Q: What does r2SCAN+rVV10 give for Mn3RhTe8 in R-3m?
A: The plasma frequency is 3.22 eV, the RMS Fermi velocity is 5.30 ×10⁵ m/s, the ρ0λ product is 26.6 ×10⁻¹⁶ Ω m², the minimum unscreened plasma frequency is 2.43 eV, the largest principal plasma frequency is 3.55 eV and the product of resistivity and electron mean free path along the most favourable axis is 22.4 ×10⁻¹⁶ Ω m².

Task: estimate the r2SCAN result for Nb4Co2N in Fd-3m.
Answer: plasma frequency 1.53 eV, RMS Fermi velocity 1.51 ×10⁵ m/s, ρ0λ product 35.9 ×10⁻¹⁶ Ω m² and degree of transport spin polarisation -72 %

Task: estimate the r2SCAN result for V4Co5 in I4/mmm, No. 139.
Answer: plasma frequency 2.12 eV, RMS Fermi velocity 1.66 ×10⁵ m/s, ρ0λ product 20.4 ×10⁻¹⁶ Ω m², minimum unscreened plasma frequency 1.89 eV, largest principal plasma frequency 2.50 eV and product of resistivity and electron mean free path along the most favourable axis 16.3 ×10⁻¹⁶ Ω m²

Q: What does r2SCAN give for La2NiRhGe4 in Amm2, No. 38?
A: The plasma frequency is 4.22 eV, the RMS Fermi velocity is 5.36 ×10⁵ m/s, the ρ0λ product is 15.6 ×10⁻¹⁶ Ω m², the minimum unscreened plasma frequency is 2.72 eV, the largest principal plasma frequency is 4.89 eV and the product of resistivity and electron mean free path along the most favourable axis is 11.2 ×10⁻¹⁶ Ω m².

Task: estimate the r2SCAN result for YHfGa6 in P4/mmm, No. 123.
Answer: plasma frequency 5.80 eV, RMS Fermi velocity 9.07 ×10⁵ m/s, ρ0λ product 14.6 ×10⁻¹⁶ Ω m², minimum unscreened plasma frequency 5.73 eV, largest principal plasma frequency 5.94 eV and product of resistivity and electron mean free path along the most favourable axis 14.2 ×10⁻¹⁶ Ω m²

Q: What does r2SCAN give for SrLaZn4 in Imm2?
A: The plasma frequency is 3.29 eV, the RMS Fermi velocity is 3.33 ×10⁵ m/s, the ρ0λ product is 18.2 ×10⁻¹⁶ Ω m², the minimum unscreened plasma frequency is 2.98 eV, the largest principal plasma frequency is 3.62 eV and the product of resistivity and electron mean free path along the most favourable axis is 16.4 ×10⁻¹⁶ Ω m².

Q: What does r2SCAN give for SrCa2Pd2 in P4/mbm?
A: The plasma frequency is 2.36 eV, the RMS Fermi velocity is 4.58 ×10⁵ m/s, the ρ0λ product is 42.2 ×10⁻¹⁶ Ω m², the minimum unscreened plasma frequency is 2.06 eV, the largest principal plasma frequency is 2.87 eV and the product of resistivity and electron mean free path along the most favourable axis is 29.4 ×10⁻¹⁶ Ω m².

Q: What does r2SCAN+rVV10 give for InSbTe3 in P2_1/m, No. 11?
A: The plasma frequency is 0.74 eV, the RMS Fermi velocity is 2.89 ×10⁵ m/s, the ρ0λ product is 295 ×10⁻¹⁶ Ω m², the minimum unscreened plasma frequency is 0.57 eV, the largest principal plasma frequency is 0.82 eV and the product of resistivity and electron mean free path along the most favourable axis is 255 ×10⁻¹⁶ Ω m².

Q: What does r2SCAN give for Y2Ir3Ge in P6_3/mmc, No. 194?
A: The plasma frequency is 3.31 eV, the RMS Fermi velocity is 3.50 ×10⁵ m/s, the ρ0λ product is 17.1 ×10⁻¹⁶ Ω m², the minimum unscreened plasma frequency is 2.75 eV, the largest principal plasma frequency is 4.22 eV and the product of resistivity and electron mean free path along the most favourable axis is 11.5 ×10⁻¹⁶ Ω m².

Task: estimate the r2SCAN result for Sr2PtIn2 in C2/m, No. 12.
Answer: plasma frequency 3.40 eV, RMS Fermi velocity 4.87 ×10⁵ m/s, ρ0λ product 22.5 ×10⁻¹⁶ Ω m², minimum unscreened plasma frequency 1.95 eV, largest principal plasma frequency 4.67 eV and product of resistivity and electron mean free path along the most favourable axis 12.6 ×10⁻¹⁶ Ω m²

Task: estimate the r2SCAN result for Zr2Co15Ni2 in R-3m, No. 166.
Answer: plasma frequency 3.36 eV, RMS Fermi velocity 2.56 ×10⁵ m/s, ρ0λ product 15.7 ×10⁻¹⁶ Ω m², minimum unscreened plasma frequency 3.24 eV, largest principal plasma frequency 3.60 eV and product of resistivity and electron mean free path along the most favourable axis 13.0 ×10⁻¹⁶ Ω m²

Q: What does r2SCAN give for Mg5Pd in Cmmm?
A: The plasma frequency is 6.62 eV, the RMS Fermi velocity is 10.8 ×10⁵ m/s, the ρ0λ product is 12.5 ×10⁻¹⁶ Ω m², the minimum unscreened plasma frequency is 5.97 eV, the largest principal plasma frequency is 6.97 eV and the product of resistivity and electron mean free path along the most favourable axis is 11.5 ×10⁻¹⁶ Ω m².

Task: estimate the r2SCAN result for Fe2CoPd5 in Pbam, No. 55.
Answer: plasma frequency 5.04 eV, RMS Fermi velocity 5.45 ×10⁵ m/s, ρ0λ product 13.8 ×10⁻¹⁶ Ω m², minimum unscreened plasma frequency 4.75 eV, largest principal plasma frequency 5.32 eV and product of resistivity and electron mean free path along the most favourable axis 12.5 ×10⁻¹⁶ Ω m²

Q: What does r2SCAN give for Sr3Al2Sn3 in Cmcm?
A: The plasma frequency is 1.41 eV, the RMS Fermi velocity is 3.42 ×10⁵ m/s, the ρ0λ product is 90.4 ×10⁻¹⁶ Ω m², the minimum unscreened plasma frequency is 1.02 eV, the largest principal plasma frequency is 1.69 eV and the product of resistivity and electron mean free path along the most favourable axis is 64.0 ×10⁻¹⁶ Ω m².

Task: estimate the r2SCAN result for Ti4Nb2Zn3C3 in C2/c.
Answer: plasma frequency 2.33 eV, RMS Fermi velocity 2.53 ×10⁵ m/s, ρ0λ product 24.8 ×10⁻¹⁶ Ω m², minimum unscreened plasma frequency 1.94 eV, largest principal plasma frequency 2.53 eV and product of resistivity and electron mean free path along the most favourable axis 21.1 ×10⁻¹⁶ Ω m²

Q: What does r2SCAN give for Mg4PdIn in I4/mcm, No. 140?
A: The plasma frequency is 5.58 eV, the RMS Fermi velocity is 8.53 ×10⁵ m/s, the ρ0λ product is 14.5 ×10⁻¹⁶ Ω m², the minimum unscreened plasma frequency is 5.16 eV, the largest principal plasma frequency is 5.78 eV and the product of resistivity and electron mean free path along the most favourable axis is 13.8 ×10⁻¹⁶ Ω m².

Task: estimate the r2SCAN result for LaScRh2Ga2 in P-3m1, No. 164.
Answer: plasma frequency 3.40 eV, RMS Fermi velocity 3.32 ×10⁵ m/s, ρ0λ product 15.5 ×10⁻¹⁶ Ω m², minimum unscreened plasma frequency 2.44 eV, largest principal plasma frequency 3.79 eV and product of resistivity and electron mean free path along the most favourable axis 13.2 ×10⁻¹⁶ Ω m²

Task: estimate the r2SCAN result for La3Fe2Cu2Si4 in Immm.
Answer: plasma frequency 1.94 eV, RMS Fermi velocity 2.38 ×10⁵ m/s, ρ0λ product 33.6 ×10⁻¹⁶ Ω m², minimum unscreened plasma frequency 1.43 eV, largest principal plasma frequency 2.29 eV and product of resistivity and electron mean free path along the most favourable axis 25.8 ×10⁻¹⁶ Ω m²

Q: What does r2SCAN give for Sc2HfZr4 in R3m?
A: The plasma frequency is 2.94 eV, the RMS Fermi velocity is 2.87 ×10⁵ m/s, the ρ0λ product is 18.0 ×10⁻¹⁶ Ω m², the minimum unscreened plasma frequency is 2.15 eV, the largest principal plasma frequency is 3.26 eV and the product of resistivity and electron mean free path along the most favourable axis is 15.1 ×10⁻¹⁶ Ω m².

Q: What does r2SCAN give for La4AgSiN in Cmcm, No. 63?
A: The plasma frequency is 0.64 eV, the RMS Fermi velocity is 2.18 ×10⁵ m/s, the ρ0λ product is 289 ×10⁻¹⁶ Ω m², the minimum unscreened plasma frequency is 0.57 eV, the largest principal plasma frequency is 0.76 eV and the product of resistivity and electron mean free path along the most favourable axis is 239 ×10⁻¹⁶ Ω m².

Task: estimate the r2SCAN result for Sr6Au2N in P2_1/c, No. 14.
Answer: plasma frequency 2.08 eV, RMS Fermi velocity 3.25 ×10⁵ m/s, ρ0λ product 39.4 ×10⁻¹⁶ Ω m², minimum unscreened plasma frequency 1.93 eV, largest principal plasma frequency 2.16 eV and product of resistivity and electron mean free path along the most favourable axis 36.8 ×10⁻¹⁶ Ω m²

Task: estimate the r2SCAN+rVV10 result for Sr3Ca2Bi3 in P63/mcm.
Answer: plasma frequency 0.39 eV, RMS Fermi velocity 3.11 ×10⁵ m/s, minimum unscreened plasma frequency 0.28 eV, largest principal plasma frequency 0.54 eV, product of resistivity and electron mean free path along the most favourable axis 661 ×10⁻¹⁶ Ω m² and degree of transport spin polarisation -44 %

Task: estimate the r2SCAN result for Ba2CuAu3 in Fmmm.
Answer: plasma frequency 3.75 eV, RMS Fermi velocity 6.99 ×10⁵ m/s, ρ0λ product 25.6 ×10⁻¹⁶ Ω m², minimum unscreened plasma frequency 3.09 eV, largest principal plasma frequency 4.14 eV and product of resistivity and electron mean free path along the most favourable axis 21.5 ×10⁻¹⁶ Ω m²

Q: What does r2SCAN give for V5Mo4Fe in P4/mmm, No. 123?
A: The plasma frequency is 5.13 eV, the RMS Fermi velocity is 5.05 ×10⁵ m/s, the ρ0λ product is 10.3 ×10⁻¹⁶ Ω m², the minimum unscreened plasma frequency is 3.02 eV, the largest principal plasma frequency is 5.91 eV and the product of resistivity and electron mean free path along the most favourable axis is 7.84 ×10⁻¹⁶ Ω m².

Task: estimate the r2SCAN result for Yb2Pd2In in P4/mbm, No. 127.
Answer: plasma frequency 3.01 eV, RMS Fermi velocity 3.12 ×10⁵ m/s, ρ0λ product 18.9 ×10⁻¹⁶ Ω m², minimum unscreened plasma frequency 2.97 eV, largest principal plasma frequency 3.02 eV and product of resistivity and electron mean free path along the most favourable axis 18.5 ×10⁻¹⁶ Ω m²

Task: estimate the r2SCAN result for Mg2Pd3Si2 in R3m.
Answer: plasma frequency 5.42 eV, RMS Fermi velocity 6.78 ×10⁵ m/s, ρ0λ product 12.5 ×10⁻¹⁶ Ω m², minimum unscreened plasma frequency 4.71 eV, largest principal plasma frequency 5.75 eV and product of resistivity and electron mean free path along the most favourable axis 11.6 ×10⁻¹⁶ Ω m²

Task: estimate the r2SCAN result for SrPtAuIn in R3m, No. 160.
Answer: plasma frequency 5.70 eV, RMS Fermi velocity 8.41 ×10⁵ m/s, ρ0λ product 14.0 ×10⁻¹⁶ Ω m², minimum unscreened plasma frequency 3.30 eV, largest principal plasma frequency 6.58 eV and product of resistivity and electron mean free path along the most favourable axis 11.0 ×10⁻¹⁶ Ω m²

Task: estimate the r2SCAN result for RbZn3F9 in P6/mmm.
Answer: plasma frequency 2.63 eV, RMS Fermi velocity 3.19 ×10⁵ m/s, ρ0λ product 23.1 ×10⁻¹⁶ Ω m², minimum unscreened plasma frequency 2.34 eV, largest principal plasma frequency 3.14 eV and product of resistivity and electron mean free path along the most favourable axis 16.4 ×10⁻¹⁶ Ω m²

Task: estimate the r2SCAN result for Ca2Ni4Ga3Si in P-4m2, No. 115.
Answer: plasma frequency 4.28 eV, RMS Fermi velocity 4.58 ×10⁵ m/s, ρ0λ product 13.2 ×10⁻¹⁶ Ω m², minimum unscreened plasma frequency 3.28 eV, largest principal plasma frequency 4.70 eV and product of resistivity and electron mean free path along the most favourable axis 10.6 ×10⁻¹⁶ Ω m²

Q: What does r2SCAN give for CrUS3 in Pnma, No. 62?
A: The plasma frequency is 1.14 eV, the RMS Fermi velocity is 1.27 ×10⁵ m/s, the minimum unscreened plasma frequency is 0.47 eV and the largest principal plasma frequency is 1.51 eV.

Task: estimate the r2SCAN result for Zr4CuZn in I422, No. 97.
Answer: plasma frequency 3.04 eV, RMS Fermi velocity 2.34 ×10⁵ m/s, ρ0λ product 13.5 ×10⁻¹⁶ Ω m², minimum unscreened plasma frequency 2.57 eV, largest principal plasma frequency 3.25 eV and product of resistivity and electron mean free path along the most favourable axis 11.9 ×10⁻¹⁶ Ω m²

Task: estimate the r2SCAN result for BaMgZn2Al2 in P-3m1, No. 164.
Answer: plasma frequency 4.35 eV, RMS Fermi velocity 6.12 ×10⁵ m/s, ρ0λ product 16.9 ×10⁻¹⁶ Ω m², minimum unscreened plasma frequency 3.75 eV, largest principal plasma frequency 4.62 eV and product of resistivity and electron mean free path along the most favourable axis 15.6 ×10⁻¹⁶ Ω m²